{"formula": "Al₅BNP₃As₂", "sg": "Pm, #6", "case": "-1% biaxial strain in the (100) plane", "xc": "DFT-HSE06", "first-shell N bond distance (max.) [Å]": 1.556, "relative change in the (100) interplanar spacing [%]": 0.629}